Computed values

1. CoGaMn₂ [F4̄3m, no. 216], (111) in-plane biaxial strain of +2.4%: PBEsol+DMFT largest lasting moment of a d shell in the paramagnet 3.395 μB, largest instantaneous moment of a d shell 3.591 μB